Calculated properties

Buckingham (force field) run on titanium dioxide-II finished: cell volume V = 120.1 Å³, number of formula units Z = 4
BLYP run on elpasolite CLLB (Fm-3m) finished: cell volume V = 1598 Å³, number of atoms in the cell = 40